Ge2TeSe (space group Pm) was studied in r2SCAN+rVV10, where its net magnetic moment equals 0.00 μB/formula unit.
SrPt3ZnB (space group P6/mmm) was studied in r²SCAN, where its net magnetic moment equals 0.00 μB/formula unit.